Computed values

When triclinic AuCsH$_6$Si (P1) is calculated with DFT-r2SCAN, the volume of the conventional unit cell is 154.0 Å³, the number of formula units Z is 1 and the volume per atom is 17.11 Å³.